When orthorhombic Ba5P2OSe (Cmc21) is calculated with r2SCAN+rVV10 shifted to the HSE06 gap, the theoretical offset of the absorption onset above the band gap is 0.05 eV, the energy at which direct absorption first reaches 10 per micrometre is 2.33 eV, the direct optical absorption coefficient α at λ = 589 nm is 4.1 per μm and the ideal solar cell efficiency for a 0.5 μm thick absorber with direct absorption only is 30.6 %.